Computed values

orthorhombic Fe₂VBP (space group Cmcm, #63) | PBE | unit cell volume: 211.4 Å³ | number of formula units Z: 4